Computed values

compound; space group; method; result
InGaSe2; P3m1; PBE+D3(BJ); "unit cell volume 429.7 Å³; number of formula units Z 4"
HfZrTi₂Pd₄Cu₄Zn₄; I4̄2m, tetragonal; DFT-PBEsol; "cell volume 463.9 Å³; number of formula units Z 2"
D03 Fe₃Ge; -; DFT-PBEsol; conventional cell volume (Z = 4) 178.9 Å³
SrFeCoP2; I-4m2; HSE12s; volume of the conventional unit cell (Z = 2) 158.6 Å³